Simulation summary

Compound  Symmetry  Method  Calculated band gap [eV]
Zn₈TeSe₂S₅  No. 1  DD-r²SCANH with spin-orbit coupling  3.09